La2Cr2CSi2 (space group No. 139), Si-site Sb, 10% Sb doping by PBEsol+DMFT → largest paramagnetic-state d-shell local moment at long times 0.687 μ_B, largest equal-time local magnetic moment of any d shell 2.029 μ_B